Calculated properties

Task: estimate the r2SCAN result for tetragonal Nb2 Pd9 Pt1 (P4/mmm).
Answer: ε$_{2}$^inter(0.5 eV) 46, ε$_{2}$^inter(0.75 eV) 45, ε$_{2}$^inter(1 eV) 51, ε$_{2}$^inter(1.25 eV) 64, ε$_{2}$^inter(1.5 eV) 52 and ε$_{2}$^inter(2 eV) 36

Q: What does r2SCAN with HSE06 band edges give for the V$_{O}$ defect in Ruddlesden-Popper SrLa$_{2}$Al$_{2}$O$_{7}$ (at (0, 0, 0.5) on the 2b Wyckoff position) (remark: further charges may be stable)?
A: The number of unpaired spins in charge state +2 is 0.00, the number of unpaired spins in charge state +1 is 1 and the number of unpaired spins in charge state 0 is 0.00.

Task: estimate the r2SCAN+rVV10 result for monoclinic O3 Pd1 Te1 (P2$_{1}$/m).
Answer: elastic constant C$_{11}$ 59.2 GPa, elastic constant C$_{12}$ 26.9 GPa, elastic constant C$_{13}$ 30.8 GPa, elastic constant C$_{22}$ 71.2 GPa, elastic constant C$_{23}$ 23.7 GPa and elastic constant C$_{33}$ 97.3 GPa

Task: estimate the r2SCAN result for orthorhombic Al1 Sc4 Ti1 (Cmmm).
Answer: g(E$_{F}$) 0.96 per eV per atom

Q: What does r2SCAN+rVV10 give for monoclinic MgBr$_{2}$·9H$_{2}$O (C2/c)?
A: The EFG tensor eigenvalue V$_{zz}$ for Mg is 0.92 ×10²¹ V/m², the Mg quadrupolar asymmetry parameter η$_{Q}$ is 0.14, the modulus of the magnesium nuclear quadrupole coupling e²Qq/h is 4.44 MHz, the highest Mg NQR frequency is 1.33 MHz, the EFG tensor eigenvalue V$_{zz}$ for Br is 4.71 ×10²¹ V/m² and the Br quadrupolar asymmetry parameter η$_{Q}$ is 0.49.

Q: What does PBEsol give for cubic Fe3 Ge1 (Pm-3m) (uniaxial [001] strain of +1%)?
A: The calculated electronic band gap is 0.00 eV.

Task: estimate the r2SCAN result for Ba2Ti5O7N2 (Fmm2).
Answer: γ (most stable face and termination) 0.46 J/m2 and work function ϕ of the energetically favoured termination of the easiest-to-form crystal face 0.83 eV

Q: What does PBEsol give for trigonal Al3 Cu2 Ni1 Y3 (P31m)?
A: The density of electronic states g(E) within roughly 0.4 eV on either side of the Fermi level is 0.741 states/eV per atom.